mBEEF predicts that Si<sub>As</sub> (site 1 of 2) in hexagonal In<sub>3</sub>As<sub>2</sub>Sb in P6<sub>3</sub>mc, #186 (site fraction 1/12) has a substitutional energy of 1.50 eV.